We ran r2SCAN on rocksalt yttrium mononitride and found that its Fröhlich α for holes is 0.91 and its dimensionless Fröhlich coupling strength for conduction electrons is 0.64.